Calculated properties

WMo2Cr [F-43m] by MACE-MPA-0 (machine-learned potential) => lowest ω_opt(Γ) (< 0 if imaginary) 178.6 cm⁻¹
Pd5In7 [I4mm] by SevenNet-l3i5 (machine-learned potential) => lowest ω_opt(Γ) (< 0 if imaginary) 40.07 cm⁻¹
TeSe2 [C2] by PET-MAD-S 1.6+D3(BJ) (machine-learned potential) (remark: doubtful: it relaxed to a cell whose proportions differ from the given one's by over 8%) => lowest ω_opt(Γ) (< 0 if imaginary) 90.83 cm⁻¹
Au3InSb2 [I4/mmm] by PET-OMat-S (machine-learned potential) => lowest ω_opt(Γ) (< 0 if imaginary) 16.67 cm⁻¹
PbAt2 [P6_3mc] by DFT-LDA => lowest ω_opt(Γ) (< 0 if imaginary) 14.45 cm⁻¹
Al4NAs3 [Amm2], +3% biaxial strain in the (010) plane, other dimensions held by DFT (PBEsol) => lowest ω_opt(Γ) (< 0 if imaginary) -107.2 cm⁻¹
NbCo2Cu [Fm-3m], biaxially strained by -0.75% in the (001) plane by DFT (PBEsol) => lowest ω_opt(Γ) (< 0 if imaginary) 206.6 cm⁻¹
In2B3P4As [R3m] by PET-MAD-S 1.6 (machine-learned potential) => lowest ω_opt(Γ) (< 0 if imaginary) 35.88 cm⁻¹